When Tl2O3 [R-3m] is calculated with HSE06, the calculated band gap is 0.8 eV. In the lab, Tl2O3 (Ia-3) shows a band gap of 1.4 eV (degenerate n-type).

When AlBAs2 [#156] is calculated with HSEsol, the calculated band gap is 0.8 eV.

When (CF4)(ClF) [R3m] is calculated with rev-vdW-DF2, the calculated band gap is 3.0 eV.

When zinc-blende ZnS (under biaxial strain of +3% in the (001) plane, other dimensions fixed) is calculated with GW (G0W0@PBE), the calculated band gap is 3.0 eV. In experiments on unstrained ZnS (sphalerite, F-43m), the band gap is 3.67 eV.